MgB2GeO6 (space group R-3, No. 148), +1.5% (11-20) biaxial strain by DFT (PBEsol) => average volume per atom 9.0 A^3/atom
Cs3CePu2Se6 (space group C2/m, No. 12) by r²SCAN+rVV10 => average volume per atom 34.1 A^3/atom
InAl3P4 (space group Pmm2) by HSE06 hybrid DFT => average volume per atom 21.6 A^3/atom
Cs4La3AcTe8 (space group R-3m, No. 166) by r²SCAN+rVV10 => average volume per atom 43.6 A^3/atom